Computed values

* tetragonal PbTiO$_3$(100)/BaSnO$_3$(110) interface: r2SCAN+rVV10 with HSE06 band edges valence offset (film less substrate) 0.863 eV, conduction offset (film less substrate) 1.14 eV